Simulation summary

- monoclinic ordered BaTe$_{0.5}$Se$_{2.5}$ (No. 8): r²SCAN+rVV10 heat capacity at constant volume (50 K) 53.6 J/(mol K), heat capacity at constant volume (100 K) 81.2 J/(mol K), heat capacity at constant volume (200 K) 94.0 J/(mol K), heat capacity at constant volume (298 K) 97.2 J/(mol K), heat capacity at constant volume (600 K) 99.2 J/(mol K), heat capacity at constant volume (1000 K) 99.6 J/(mol K)